Within r2SCAN, tetragonal CaRhPtGe2 (space group #119) is found to have a 4d-projected electron count per Rh site in the occupied bands of 8.4, a band center ε_4d − E_F of occupied Rh states of -3.01 eV, a 5d-projected electron count per Pt site in the occupied bands of 9.0, a band center ε_5d − E_F of occupied Pt states of -4.31 eV, a 4s-projected electron count per Ge site in the occupied bands of 1.5 and a band center ε_4s − E_F of occupied Ge states of -9.53 eV.
orthorhombic La2Ni2Ge3 (space group #63) was studied in r2SCAN, where its 5d-projected electron count per La site in the occupied bands equals 2.3, its band center ε_5d − E_F of occupied La states equals -2.64 eV, its 4f-projected electron count per La site in the occupied bands equals 0.2, its band center ε_4f − E_F of occupied La states equals -1.71 eV, its 3d-projected electron count per Ni site in the occupied bands equals 8.9 and its band center ε_3d − E_F of occupied Ni states equals -1.66 eV.
rhombohedral Cr4PuSe8 (space group #166) was studied in r2SCAN, where its 3d-projected electron count per Cr site in the occupied bands equals 4.7, its band center ε_3d − E_F of occupied Cr states equals -2.15 eV, its 6d-projected electron count per Pu site in the occupied bands equals 2.2, its 5f-projected electron count per Pu site in the occupied bands equals 5.3, its band center ε_5f − E_F of occupied Pu states equals -1.38 eV and its 4p-projected electron count per Se site in the occupied bands equals 4.5.
Within r2SCAN, Zn3Ga2Al2 (space group P-1) is found to have a 3p-projected electron count per Al site in the occupied bands of 2.5 and a band center ε_3p − E_F of occupied Al states of -4.15 eV.